Simulation summary

r2SCAN meta-GGA gives the Sc<sub>2</sub>FeZnC(001) surface (space group No. 123) (outermost layer Sc<sub>2</sub>C, subsurface FeZn) a WF of 3.43 eV.